crystal  space group  method  unit cell volume (Z = 4) [Å³]
Nd2Te4O11  C2/c  HSE  1067